formula	space group	case	theory	remark	lattice thermal conductivity along the a axis within a single 100 nm grain [W m⁻¹ K⁻¹]	grain-interior phonon thermal conductivity parallel to b at 100 nm grain size [W m⁻¹ K⁻¹]	intragrain lattice thermal conductivity along c for a grain size of 100 nm [W m⁻¹ K⁻¹]
AgIn₂SbTe₂	I4̄m2	calculated at 300 K	r²SCAN+rVV10	-	1.7	1.7	0.86
gadolinium oxychloride (GdOCl)	P4/nmm	calculated at 300 K	r2SCAN meta-GGA	-	6.0	6.0	1.2
α-LiSiON	-	calculated at 300 K	r2SCAN meta-GGA	-	14	7.2	16
Zn₂Mn₃O₈	C2/m	calculated at 600 K	r²SCAN+U	-	2.9	4.7	5.5
BaGa₄O₇	P6₃/m	calculated at 600 K	r2SCAN meta-GGA	-	2.4	2.4	2.2
olivine-type Mn₂GeSe₄	-	calculated at 600 K	r2SCAN meta-GGA	-	0.64	0.81	1.0
Ca₂Sn₃O₈	C2/m	calculated at 300 K	r2SCAN meta-GGA	-	4.2	6.5	7.3
KYSiS₄	P2₁	calculated at 600 K	r2SCAN meta-GGA	-	0.79	0.74	0.37
magnesium hexafluorogermanate (MgGeF₆)	R3̄	calculated at 600 K	r2SCAN meta-GGA	-	3.0	3.0	3.7
CsZn₄(BO₃)₃	P2/c	calculated at 600 K	r2SCAN meta-GGA	-	0.84	1.2	0.81
CoIrAsO₆	P3̄1c	calculated at 600 K	r²SCAN+U	-	4.0	4.0	2.4
NaLiSiF₆	P312	calculated at 300 K	r2SCAN meta-GGA	-	2.5	2.5	1.6
monoclinic gadolinium tungstate	-	calculated at 600 K	r2SCAN meta-GGA	-	1.2	1.2	1.1
CuZn2InSe4	I-42m	at 300 K	r2SCAN meta-GGA	-	3.9	3.9	3.6
MnAl2Te4	I-42m	at 300 K	r²SCAN+rVV10	-	4.7	4.7	2.0
alpha-dicalcium pyrophosphate	-	calculated at 300 K	r2SCAN meta-GGA	-	1.3	1.2	1.2
MnCrO₃	P1̄	calculated at 600 K	r²SCAN+U	-	7.5	7.2	8.4
RbCr3S3	P63/m	at 300 K	r2SCAN meta-GGA	-	0.49	0.49	6.9
MnV₂Se₄	C2/m	calculated at 300 K	r2SCAN meta-GGA	-	2.3	4.2	3.1
Ni4B3	Pnma	at 600 K	r2SCAN meta-GGA	metallic, and in good metals electrons carry most of the heat; the lattice part leaves out scattering by electrons, so may be too high	3.0	3.7	3.2
SrNi₂TeO₆	R3	calculated at 300 K	r²SCAN+U	-	3.3	3.3	2.4
LiBaBi	P6₃/mmc	calculated at 300 K	r²SCAN+rVV10	-	2.4	2.4	2.0
BeGeAsP	I2₁2₁2₁	calculated at 300 K	r2SCAN meta-GGA	-	13	13	11
triclinic bismuth tantalate	-	calculated at 300 K	r2SCAN meta-GGA	-	1.7	1.6	2.2
gadolinium hafnate (Gd₂Hf₂O₇)	C2/m	calculated at 300 K	r2SCAN meta-GGA	-	4.3	3.5	3.8
Li₄Sr₃Si₂N₆	C2/m	calculated at 300 K	r2SCAN meta-GGA	-	2.5	2.3	2.7
CuVO₃F	P1̄	calculated at 300 K	r2SCAN meta-GGA	-	5.3	3.8	5.5
copper(II) pyrovanadate (Cu₂V₂O₇)	P1̄	calculated at 300 K	r2SCAN meta-GGA	-	2.7	1.8	2.1
PbMnO(BO₃)	Pnma	calculated at 300 K	r²SCAN+U	-	1.4	2.6	2.0
La₂AgGaSe₅	Cmc2₁	calculated at 300 K	r²SCAN+rVV10	-	1.0	0.41	0.57
ZnSnAsP	Cc	calculated at 300 K	r2SCAN meta-GGA	-	6.4	6.1	6.7
rhombohedral perovskite lanthanum chromium oxide	-	calculated at 600 K	r²SCAN+U	-	1.8	1.8	2.3